DFT results

formula & symmetry & system & functional & defect formation energy with E$_{F}$ halfway between the VBM and CBM [eV] \\
\hline
monoclinic RbBSe$_{3}$ & #14 & Br dopant on a Se site (BrSe), site 4e at 0.04 0.69 0.86, in the growth that favours it most & r²SCAN+rVV10 with HSE06 band edges & 1.50 \\